Calculated properties

At the rVV10 level, Fe2Sb3 [R-3c] (-1.5% biaxial strain in the (0001) plane) (remark: doubtful: the run may have ended in a false, metastable or unconverged electronic or spin state) shows a magnetocrystalline anisotropy energy (MAE, easy axis positive) of -0.029 meV/atom and a magnetocrystalline anisotropy constant K (K > 0 for an easy axis) of -0.231 MJ/m³.